Q: What does vdW-DF3-opt2 give for W3Zn2CdAl6 [Fmmm]?
A: The cell volume V (48 atoms) is 729.9 Å³.